{"compound": "Mg2SiGeSb4", "space_group": "I-4", "method": "r2SCAN+rVV10", "cell volume V (16 atoms) [Å³]": 487.4, "volume per atom [Å³]": 30.46}
{"compound": "CsAmMo2O8", "space_group": "Pccm", "method": "r2SCAN", "cell volume V (Z = 2) [Å³]": 401.8}
{"compound": "TaPd2In", "space_group": "P4/mmm", "method": "WC", "cell volume V [Å³]": 66.28, "number of atoms in the cell": 4}
{"compound": "Ta3VO10", "space_group": "Pm", "method": "PET-OMat-S (machine-learned potential)", "cell volume V [Å³]": 191.4, "number of formula units Z": 1, "volume per atom [Å³]": 13.67}
{"compound": "AgTlSiSe4", "space_group": "I-4", "method": "HSE06", "cell volume V (Z = 2) [Å³]": 373.2}
{"compound": "WRuIr2Pt", "space_group": "Cm", "method": "r2SCAN", "cell volume V [Å³]": 2317, "number of atoms in the cell": 160, "volume per atom [Å³]": 14.48}
{"compound": "La11Mg9Ni4", "space_group": "Cmmm", "method": "r2SCAN", "cell volume V (Z = 2) [Å³]": 1337, "volume per atom [Å³]": 27.85}
{"compound": "HfSi3O8", "space_group": "Cmmm", "method": "PBEsol", "cell volume V (Z = 2) [Å³]": 216.4, "volume per atom [Å³]": 9.016}
{"compound": "Pd4Pt2In", "space_group": "C2/m", "method": "r2SCAN", "cell volume V [Å³]": 217.8, "number of formula units Z": 2}
{"compound": "RbSb", "space_group": "P212121", "method": "BEEF-vdW", "cell volume V [Å³]": 737.6, "number of atoms in the cell": 16}
{"compound": "Li3Cl2Br", "space_group": "I4/mmm", "method": "PBEsol+D3(BJ)", "cell volume V (Z = 2) [Å³]": 199.3}
{"compound": "TiRh2Al", "space_group": "I4/mmm", "method": "OFR2", "cell volume V (8 atoms) [Å³]": 111.1}